Within DFT-r2SCAN, the Ca-Mg-Pt compound CaMgPt [Pnma] is found to have a 50 K vibrational entropy of 13.8 J/(mol K), a 100 K vibrational entropy of 39.3 J/(mol K), a 200 K vibrational entropy of 80.1 J/(mol K), a 298 K vibrational entropy of 107.4 J/(mol K), a 600 K vibrational entropy of 158.1 J/(mol K) and a 1000 K vibrational entropy of 196.2 J/(mol K).
Within r²SCAN+U, CoO [R-3m] is found to have a 50 K vibrational entropy of 1.4 J/(mol K), a 100 K vibrational entropy of 8.2 J/(mol K), a 200 K vibrational entropy of 26.2 J/(mol K), a 298 K vibrational entropy of 41.4 J/(mol K), a 600 K vibrational entropy of 73.0 J/(mol K) and a 1000 K vibrational entropy of 97.8 J/(mol K). In experiments on CoO (Fm-3m), the standard entropy is 53 J/(mol K) (298 K).
Within DFT-r2SCAN, the zirconium copper silicide Zr$_3$Cu$_4$Si$_4$ [Immm] is found to have a 50 K vibrational entropy of 21 J/(mol K), a 100 K vibrational entropy of 86 J/(mol K), a 200 K vibrational entropy of 211 J/(mol K), a 298 K vibrational entropy of 305 J/(mol K), a 600 K vibrational entropy of 486 J/(mol K) and a 1000 K vibrational entropy of 624 J/(mol K).
Within DFT-r2SCAN, orthorhombic inverse perovskite Ca$_3$GeO [Pnma] is found to have a 50 K vibrational entropy of 13.0 J/(mol K), a 100 K vibrational entropy of 46.5 J/(mol K), a 200 K vibrational entropy of 106.5 J/(mol K), a 298 K vibrational entropy of 149.5 J/(mol K), a 600 K vibrational entropy of 232.5 J/(mol K) and a 1000 K vibrational entropy of 295.0 J/(mol K).
Within r²SCAN+rVV10, BaAgAuGeS4 [C2] is found to have a 50 K vibrational entropy of 56.0 J/(mol K), a 100 K vibrational entropy of 124.8 J/(mol K), a 200 K vibrational entropy of 227.2 J/(mol K), a 298 K vibrational entropy of 298.4 J/(mol K), a 600 K vibrational entropy of 431.2 J/(mol K) and a 1000 K vibrational entropy of 532.0 J/(mol K).
Within r²SCAN+U, Cs2NiF6 [Fm-3m] is found to have a 50 K vibrational entropy of 49.5 J/(mol K), a 100 K vibrational entropy of 110.7 J/(mol K), a 200 K vibrational entropy of 205.2 J/(mol K), a 298 K vibrational entropy of 275.4 J/(mol K), a 600 K vibrational entropy of 417.6 J/(mol K) and a 1000 K vibrational entropy of 528.3 J/(mol K).
Within DFT-r2SCAN, CuMnZrS4 [Imma] is found to have a 50 K vibrational entropy of 21.0 J/(mol K), a 100 K vibrational entropy of 68.6 J/(mol K), a 200 K vibrational entropy of 154.0 J/(mol K), a 298 K vibrational entropy of 215.6 J/(mol K), a 600 K vibrational entropy of 331.8 J/(mol K) and a 1000 K vibrational entropy of 420.0 J/(mol K).
the Ta-Pt compound TaPt$_3$ [Pmmn] was studied in DFT-r2SCAN, where its 50 K vibrational entropy equals 18.8 J/(mol K), its 100 K vibrational entropy equals 60.8 J/(mol K), its 200 K vibrational entropy equals 120.4 J/(mol K), its 298 K vibrational entropy equals 158.4 J/(mol K), its 600 K vibrational entropy equals 227.2 J/(mol K) and its 1000 K vibrational entropy equals 278.0 J/(mol K).